Computed values

Calculations on LiTaO3 in P4/mbm with r²SCAN shifted to the HSE06 gap yield a photon energy at which the direct absorption coefficient reaches 1 μm⁻¹ of 4.73 eV, a calculated blueshift of the absorption onset from the bandgap of 0.85 eV, a photon energy at which the direct absorption coefficient reaches 10 μm⁻¹ of 4.81 eV, a direct-transition absorption coefficient α(589 nm) of 0.00 per μm and an ideal solar cell efficiency η (thickness L = 0.5 μm, direct absorption) of 0.0 %.

With r²SCAN+rVV10 shifted to the HSE06 gap, we obtain for NaMgNpCl6 in P-31c a photon energy at which the direct absorption coefficient reaches 1 μm⁻¹ of 5.00 eV, a calculated blueshift of the absorption onset from the bandgap of 1.07 eV, a photon energy at which the direct absorption coefficient reaches 10 μm⁻¹ of 5.10 eV, a direct-transition absorption coefficient α(589 nm) of 0.00 per μm and an ideal solar cell efficiency η (thickness L = 0.5 μm, direct absorption) of 0.0 %.

With r²SCAN shifted to the HSE06 gap, we obtain for Cs3PuNb2O8 in No. 164 a photon energy at which the direct absorption coefficient reaches 1 μm⁻¹ of 3.78 eV, a calculated blueshift of the absorption onset from the bandgap of 0.25 eV, a photon energy at which the direct absorption coefficient reaches 10 μm⁻¹ of 5.10 eV, a direct-transition absorption coefficient α(589 nm) of 0.00 per μm and an ideal solar cell efficiency η (thickness L = 0.5 μm, direct absorption) of 0.3 %.

Calculations on BaNiTeO6 in P312 with r²SCAN+U shifted to the HSE06 gap yield a photon energy at which the direct absorption coefficient reaches 1 μm⁻¹ of 3.22 eV, a calculated blueshift of the absorption onset from the bandgap of 0.06 eV, a photon energy at which the direct absorption coefficient reaches 10 μm⁻¹ of 3.43 eV, a direct-transition absorption coefficient α(589 nm) of 0.00 per μm and an ideal solar cell efficiency η (thickness L = 0.5 μm, direct absorption) of 2.7 %.

With r²SCAN shifted to the HSE06 gap, we obtain for La2Ti3O9 in No. 2 a photon energy at which the direct absorption coefficient reaches 1 μm⁻¹ of 4.56 eV, a calculated blueshift of the absorption onset from the bandgap of 0.33 eV, a photon energy at which the direct absorption coefficient reaches 10 μm⁻¹ of 5.04 eV, a direct-transition absorption coefficient α(589 nm) of 0.00 per μm and an ideal solar cell efficiency η (thickness L = 0.5 μm, direct absorption) of 0.0 %.

Calculations on Sr3Al2O5Cl2 in No. 19 with r²SCAN shifted to the HSE06 gap yield a photon energy at which the direct absorption coefficient reaches 1 μm⁻¹ of 6.20 eV, a calculated blueshift of the absorption onset from the bandgap of 0.33 eV, a photon energy at which the direct absorption coefficient reaches 10 μm⁻¹ of 7.12 eV, a direct-transition absorption coefficient α(589 nm) of 0.00 per μm and an ideal solar cell efficiency η (thickness L = 0.5 μm, direct absorption) of 0.0 %.

With r²SCAN shifted to the HSE06 gap, we obtain for LiLuCu2F8 in No. 97 a photon energy at which the direct absorption coefficient reaches 1 μm⁻¹ of 5.61 eV, a calculated blueshift of the absorption onset from the bandgap of 0.08 eV, a photon energy at which the direct absorption coefficient reaches 10 μm⁻¹ of 5.97 eV, a direct-transition absorption coefficient α(589 nm) of 0.00 per μm and an ideal solar cell efficiency η (thickness L = 0.5 μm, direct absorption) of 0.0 %.

Calculations on InSb(P2O7)2 in No. 33 with r²SCAN shifted to the HSE06 gap yield a photon energy at which the direct absorption coefficient reaches 1 μm⁻¹ of 5.71 eV, a calculated blueshift of the absorption onset from the bandgap of 0.39 eV, a photon energy at which the direct absorption coefficient reaches 10 μm⁻¹ of 6.40 eV, a direct-transition absorption coefficient α(589 nm) of 0.00 per μm and an ideal solar cell efficiency η (thickness L = 0.5 μm, direct absorption) of 0.0 %.

With r²SCAN+rVV10 shifted to the HSE06 gap, we obtain for arsenic(III) chloride in No. 19 a photon energy at which the direct absorption coefficient reaches 1 μm⁻¹ of 5.26 eV, a calculated blueshift of the absorption onset from the bandgap of 0.37 eV, a photon energy at which the direct absorption coefficient reaches 10 μm⁻¹ of 5.32 eV, a direct-transition absorption coefficient α(589 nm) of 0.00 per μm and an ideal solar cell efficiency η (thickness L = 0.5 μm, direct absorption) of 0.0 %.

Calculations on KAcSiS4 in P21/m with r²SCAN+rVV10 shifted to the HSE06 gap yield a photon energy at which the direct absorption coefficient reaches 1 μm⁻¹ of 4.22 eV, a calculated blueshift of the absorption onset from the bandgap of 0.37 eV, a photon energy at which the direct absorption coefficient reaches 10 μm⁻¹ of 4.92 eV, a direct-transition absorption coefficient α(589 nm) of 0.00 per μm and an ideal solar cell efficiency η (thickness L = 0.5 μm, direct absorption) of 0.1 %.

With r²SCAN+rVV10 shifted to the HSE06 gap, we obtain for C4H8N10O6 in No. 2 a photon energy at which the direct absorption coefficient reaches 1 μm⁻¹ of 3.35 eV, a calculated blueshift of the absorption onset from the bandgap of 0.11 eV, a photon energy at which the direct absorption coefficient reaches 10 μm⁻¹ of 3.65 eV, a direct-transition absorption coefficient α(589 nm) of 0.00 per μm and an ideal solar cell efficiency η (thickness L = 0.5 μm, direct absorption) of 1.7 %.

With r²SCAN shifted to the HSE06 gap, we obtain for CaScPuO6 in P-31c a photon energy at which the direct absorption coefficient reaches 1 μm⁻¹ of 3.26 eV, a calculated blueshift of the absorption onset from the bandgap of 0.18 eV, a photon energy at which the direct absorption coefficient reaches 10 μm⁻¹ of 3.55 eV, a direct-transition absorption coefficient α(589 nm) of 0.00 per μm and an ideal solar cell efficiency η (thickness L = 0.5 μm, direct absorption) of 2.5 %.

Calculations on Li(N2H4)2(BH4) in No. 29 with r²SCAN+rVV10 shifted to the HSE06 gap yield a photon energy at which the direct absorption coefficient reaches 1 μm⁻¹ of 7.28 eV, a calculated blueshift of the absorption onset from the bandgap of 0.13 eV, a photon energy at which the direct absorption coefficient reaches 10 μm⁻¹ of 7.54 eV, a direct-transition absorption coefficient α(589 nm) of 0.00 per μm and an ideal solar cell efficiency η (thickness L = 0.5 μm, direct absorption) of 0.0 %.

Calculations on C12H11NO2S in No. 2 with r²SCAN+rVV10 shifted to the HSE06 gap yield a photon energy at which the direct absorption coefficient reaches 1 μm⁻¹ of 3.26 eV, a calculated blueshift of the absorption onset from the bandgap of 0.10 eV, a photon energy at which the direct absorption coefficient reaches 10 μm⁻¹ of 3.39 eV, a direct-transition absorption coefficient α(589 nm) of 0.00 per μm and an ideal solar cell efficiency η (thickness L = 0.5 μm, direct absorption) of 2.2 %.

Calculations on Li14Mn2Se9 in No. 147 with r²SCAN shifted to the HSE06 gap yield a photon energy at which the direct absorption coefficient reaches 1 μm⁻¹ of 3.87 eV, a calculated blueshift of the absorption onset from the bandgap of 0.32 eV, a photon energy at which the direct absorption coefficient reaches 10 μm⁻¹ of 4.65 eV, a direct-transition absorption coefficient α(589 nm) of 0.00 per μm and an ideal solar cell efficiency η (thickness L = 0.5 μm, direct absorption) of 0.2 %.

Calculations on LiZnInF6 in No. 102 with r²SCAN shifted to the HSE06 gap yield a photon energy at which the direct absorption coefficient reaches 1 μm⁻¹ of 7.22 eV, a calculated blueshift of the absorption onset from the bandgap of 0.68 eV, a photon energy at which the direct absorption coefficient reaches 10 μm⁻¹ of 8.04 eV, a direct-transition absorption coefficient α(589 nm) of 0.00 per μm and an ideal solar cell efficiency η (thickness L = 0.5 μm, direct absorption) of 0.0 %.